DFT-PBEsol gives Al3As2Sb (space group Imm2, #44) a unit cell volume (Z = 2) of 298.8 Å³ and a volume per atom of 24.90 Å³. PET-OMat-S+D3(BJ) (machine-learned potential) gives Mg2Zn3S5 (space group Imm2) a unit cell volume of 410.8 Å³ and a number of atoms in the cell of 20. DFT-r2SCAN predicts that LaZr2Ga2 (space group Fmmm, #69) has a unit cell volume (20 atoms) of 474.8 Å³ and a volume per atom of 23.74 Å³. DFT-r2SCAN gives YHSe (space group P-6m2, #187) a unit cell volume of 50.01 Å³ and a number of atoms in the cell of 3. DFT-r2SCAN predicts that SrCaRu2O6 (space group Pmc2_1, #26) has a unit cell volume of 235.2 Å³, a number of formula units Z of 2 and a volume per atom of 11.76 Å³. optB88-vdW predicts that chalcopyrite AgAlSe2 has a unit cell volume of 401.3 Å³ and a number of atoms in the cell of 16. DFT (LDA) predicts that hexagonal Na3P (space group P6_3/mmc, #194) has a unit cell volume (8 atoms) of 173.6 Å³ and a volume per atom of 21.70 Å³. DFT (LDA) predicts that L10 TiGa has a unit cell volume of 29.26 Å³ and a number of atoms in the cell of 2. DFT-r2SCAN gives TmRu3B2 (space group P6/mmm, #191) a unit cell volume of 77.28 Å³ and a number of formula units Z of 1. DFT-PBEsol predicts that RuGa3 (space group P4_2/mnm, #136) has a unit cell volume of 278.0 Å³ and a number of formula units Z of 4. DFT-PBEsol gives Mg4Pt2SnGe (space group P-6m2, #187) a unit cell volume (8 atoms) of 148.0 Å³. DFT-r2SCAN predicts that Ni3O4 (space group Cmmm) has a unit cell volume (14 atoms) of 136.6 Å³. DFT-PBE gives TaO2(ClO2) (space group P2_1, #4) a unit cell volume (12 atoms) of 201.1 Å³ and a volume per atom of 16.76 Å³. DFT-HSE06 gives Zr2Ti2Fe2As3 (space group Amm2) a unit cell volume (18 atoms) of 272.2 Å³. MACE-MPA-0 (machine-learned potential) predicts that IrPtGe2 (space group Pmn21) has a unit cell volume of 130.4 Å³ and a number of formula units Z of 2. BLYP predicts that BaLiPt (space group P4/nmm, #129) has a unit cell volume (Z = 2) of 156.3 Å³.